First-principles data

Compound & Symmetry & System & Functional & Remark & Result \\
\hline
LiAlSi & F$\bar{4}$3m & (311) surface plane, outermost layer half a layer of Li, subsurface Si and, on the other side, outermost layer half a layer of Li, subsurface Al & r²SCAN & - & mean surface energy 1.14 J/m²; empty surface states below conduction bottom 0.27 eV; mean tensile surface stress averaged over directions 0.6 N/m \\
Cu$_{2}$Ga$_{2}$Se$_{3}$Te & C2 & Hg at the Ga position (Hg$_{Ga}$), 25% Hg doping & HSE06 & - & calculated widest gap near the Fermi level 0.940 eV; calculated gap between filled and empty levels 0.000 eV \\
TaW$_{2}$Mo$_{2}$ & I4/mmm & - & MACE-MPA-0 (machine-learned potential) & - & bulk modulus 330 GPa \\
LaPSe$_{4}$ & P2$_{1}$/m & Se 3d5/2 core electrons & HSE06 & - & binding energy from the valence band top 52.65 eV \\
RbZnP & P63/mmc & - & GGA-PBEsol & - & lattice constant a 4.062 Å; lattice constant c 10.71 Å; density 3.947 g/cm³; mean distance to the nearest neighbour 2.750 Å; mean distance from P to its 3 nearest neighbours 2.345 Å \\
Sr$_{2}$RhIrGe$_{2}$ & Ibam & - & r2SCAN+rVV10 & - & plasma frequency 3.20 eV; rms Fermi velocity 4.53 ×10⁵ m/s; resistivity times mean free path 22.5 ×10⁻¹⁶ Ω m²; lowest plasma frequency 2.80 eV; highest plasma frequency 3.82 eV; resistivity times mean free path along best axis 16.3 ×10⁻¹⁶ Ω m² \\
BaGaSi & P63/mmc & - & r²SCAN & - & resistivity times mean free path along worst axis 59.7 ×10⁻¹⁶ Ω m² \\
Sr$_{3}$Al$_{3}$N$_{5}$ & P$\bar{1}$ & electrons in the conduction band & HSE06 + spin-orbit coupling & - & highest power factor over relaxation time (300 K) 2.3 ×10¹⁰ W/(m K² s); highest power factor over relaxation time (600 K) 6.4 ×10¹⁰ W/(m K² s); highest power factor over relaxation time (900 K) 11 ×10¹⁰ W/(m K² s) \\
ZnGa$_{2}$Te$_{2}$S$_{2}$ & P1 & mobile holes (h⁺) & r2SCAN + spin-orbit coupling & - & highest power factor over relaxation time (300 K) 9.1 ×10¹⁰ W/(m K² s); highest power factor over relaxation time (600 K) 24 ×10¹⁰ W/(m K² s); highest power factor over relaxation time (900 K) 38 ×10¹⁰ W/(m K² s) \\
glassy Ge$_{20}$Si$_{31}$Te$_{49}$ & - & - & r2SCAN+rVV10 & a learned potential made the glass; this method failed its lab check; its conductivities tend to be low & Allen-Feldman thermal conductivity (600 K) 0.143 W/(m K) \\
hafnium diselenide & R$\bar{3}$m & nanosheet, 2-layer slab & rVV10 & - & cleavage energy 0.37 J/m2 \\
Ag$_{3}$VF$_{8}$ & C222 & - & r²SCAN & - & site moments (V) 0.27 μB \\